First-principles data

Q: What does r2SCAN + SOC give for p-type transport in orthorhombic Ba(OH)Cl [Pnma]?
A: The S (600 K, doping 1e+18 cm⁻³) is 812 μV K⁻¹, the S (600 K, doping 1e+19 cm⁻³) is 614 μV K⁻¹, the S (600 K, doping 1e+20 cm⁻³) is 416 μV K⁻¹ and the S (600 K, doping 1e+21 cm⁻³) is 219 μV K⁻¹.